First-principles data

## Zr4C2SeS (P-6m2)
r2SCAN meta-GGA results
nearest neighbours (Zr–C): 2.33 Å
nearest neighbours (Zr–S): 2.70 Å
nearest neighbours (Zr–Se): 2.79 Å

## HgBeTe2 (P-4m2)
r²SCAN+rVV10 results
nearest neighbours (Be–Te): 2.49 Å
nearest neighbours (Hg–Te): 2.80 Å

## Y<sub>5</sub>In<sub>2</sub>As (I4/mcm, tetragonal)
r2SCAN meta-GGA results
nearest neighbours (Y–In): 3.04 Å
nearest neighbours (Y–As): 3.12 Å

## Ca<sub>4</sub>PdGa<sub>3</sub> (Pmm2, orthorhombic)
r2SCAN meta-GGA results
nearest neighbours (Pd–Ga): 2.52 Å
nearest neighbours (Ga–Ga): 2.65 Å
nearest neighbours (Ca–Pd): 3.05 Å
nearest neighbours (Ca–Ga): 3.09 Å

## LiGdNiSn (F-43m, cubic)
r2SCAN meta-GGA results
nearest neighbours (Gd–Ni): 2.84 Å
nearest neighbours (Li–Gd): 2.84 Å
nearest neighbours (Li–Sn): 2.84 Å

## VMoPt<sub>2</sub> (Cmmm, orthorhombic)
r2SCAN meta-GGA results
nearest neighbours (Pt–Pt): 2.70 Å
nearest neighbours (V–Mo): 2.70 Å

## Tl<sub>2</sub>AtBr (R-3m, rhombohedral)
r²SCAN+rVV10 results
nearest neighbours (Tl–Br): 3.31 Å
nearest neighbours (Tl–At): 3.53 Å

## RbBeRhSe<sub>3</sub> (Cmcm, orthorhombic)
r2SCAN meta-GGA results
nearest neighbours (Be–Se): 2.21 Å
nearest neighbours (Rh–Se): 2.53 Å
nearest neighbours (Rb–Se): 3.46 Å

## Y<sub>4</sub>Ta<sub>2</sub>Ga<sub>3</sub>C<sub>3</sub> (C2/c, monoclinic)
r2SCAN meta-GGA results
nearest neighbours (Ta–C): 2.13 Å
nearest neighbours (Y–C): 2.50 Å
nearest neighbours (Ga–Ga): 2.57 Å

## PbMgCd<sub>2</sub>F<sub>8</sub> (P2/m, monoclinic)
r2SCAN meta-GGA results
nearest neighbours (Mg–F): 2.00 Å
nearest neighbours (Cd–F): 2.21 Å
nearest neighbours (Pb–F): 2.38 Å

## Ca<sub>2</sub>La<sub>6</sub>CoRu (Fm-3m, cubic)
r2SCAN meta-GGA results
nearest neighbours (La–Co): 2.78 Å
nearest neighbours (La–Ru): 2.83 Å
nearest neighbours (Ca–La): 3.97 Å

## LiScOSe (I-4m2, tetragonal)
r2SCAN meta-GGA results
nearest neighbours (Sc–O): 2.09 Å
nearest neighbours (Li–Se): 2.58 Å

## Ni<sub>2</sub>Cu (I4/mmm, tetragonal)
r2SCAN meta-GGA results
nearest neighbours (Ni–Ni): 2.42 Å
nearest neighbours (Cu–Cu): 2.48 Å

## Ag<sub>6</sub>NiF<sub>12</sub> (R-3, rhombohedral)
r²SCAN+U results
nearest neighbours (Ni–F): 1.98 Å
nearest neighbours (Ag–F): 2.17 Å

## CaLa2NpN4 (Fmm2)
r2SCAN meta-GGA results
nearest neighbours (Np–N): 2.27 Å
nearest neighbours (Ca–N): 2.52 Å
nearest neighbours (La–N): 2.58 Å

## ZrTiMo14 (Cmmm)
r2SCAN meta-GGA results
nearest neighbours (Mo–Mo): 2.68 Å
nearest neighbours (Ti–Mo): 2.75 Å
nearest neighbours (Zr–Mo): 2.75 Å